Crystal  Space group  Method  Result
La5In3Br  P6_3/mcm, no. 193  r²SCAN  energy above the hull (EAH) 0.0 meV/atom; crystal binding energy relative to isolated atoms 3.97 eV/atom; Fermi-level density of states 0.74 per eV per atom; γ_band 15.75 mJ/(mol K²); density ρ 6.38 g/cm³
MoFeP  P2_1/m, no. 11  r²SCAN  energy above the hull (EAH) 41 meV/atom; Fermi-level density of states 0.53 per eV per atom; γ_band 3.78 mJ/(mol K²); density ρ 8.38 g/cm³
ordered Pd2Sn0.5Si0.5  Pnma, no. 62  r²SCAN  energy above the hull (EAH) 9 meV/atom; crystal binding energy relative to isolated atoms 4.68 eV/atom; Fermi-level density of states 0.20 per eV per atom; γ_band 1.41 mJ/(mol K²); density ρ 10.11 g/cm³; ΔEf with SOC -0.619 eV/atom
Pt3AuB  R-3m, no. 166  r²SCAN  energy above the hull (EAH) 0.0 meV/atom; crystal binding energy relative to isolated atoms 5.54 eV/atom; Fermi-level density of states 0.32 per eV per atom; γ_band 3.75 mJ/(mol K²); density ρ 18.09 g/cm³; ΔEf with SOC -0.181 eV/atom
ScHf2Sb  Cmcm, no. 63  r²SCAN  energy above the hull (EAH) 0.0 meV/atom; crystal binding energy relative to isolated atoms 5.43 eV/atom; Fermi-level density of states 0.76 per eV per atom; γ_band 7.12 mJ/(mol K²); density ρ 9.47 g/cm³; ΔEf with SOC -0.599 eV/atom
V3CSb  Cmcm  r²SCAN  energy above the hull (EAH) 92 meV/atom; crystal binding energy relative to isolated atoms 5.20 eV/atom; Fermi-level density of states 0.61 per eV per atom; γ_band 7.20 mJ/(mol K²); density ρ 6.93 g/cm³; ΔEf with SOC -0.361 eV/atom
Ca5GaGe2  I4/mcm, no. 140  r²SCAN  energy above the hull (EAH) 57 meV/atom; crystal binding energy relative to isolated atoms 3.25 eV/atom; Fermi-level density of states 0.41 per eV per atom; γ_band 7.76 mJ/(mol K²); density ρ 3.06 g/cm³
Y4Ni3Ir  Pmm2  r²SCAN  energy above the hull (EAH) 17 meV/atom; crystal binding energy relative to isolated atoms 5.20 eV/atom; Fermi-level density of states 0.70 per eV per atom; γ_band 13.28 mJ/(mol K²); density ρ 7.33 g/cm³; ΔEf with SOC -0.503 eV/atom
HfTaW14  Cmmm, no. 65  r²SCAN  energy above the hull (EAH) 40 meV/atom; crystal binding energy relative to isolated atoms 7.89 eV/atom; Fermi-level density of states 0.35 per eV per atom; γ_band 13.4 mJ/(mol K²); density ρ 18.75 g/cm³; ΔEf with SOC -0.017 eV/atom
Sr2InAs2  Cmc2_1, no. 36  r2SCAN+rVV10  energy above the hull (EAH) 127 meV/atom; crystal binding energy relative to isolated atoms 3.55 eV/atom; Fermi-level density of states 0.25 per eV per atom; γ_band 2.90 mJ/(mol K²); density ρ 4.81 g/cm³
Sc5Ga  Cmmm  r²SCAN  energy above the hull (EAH) 78 meV/atom; crystal binding energy relative to isolated atoms 4.02 eV/atom; Fermi-level density of states 0.55 per eV per atom; γ_band 7.74 mJ/(mol K²); density ρ 3.62 g/cm³
NbV3Ru6  P21/m  r²SCAN  energy above the hull (EAH) 32 meV/atom; crystal binding energy relative to isolated atoms 6.10 eV/atom; Fermi-level density of states 0.55 per eV per atom; γ_band 13.0 mJ/(mol K²); density ρ 10.14 g/cm³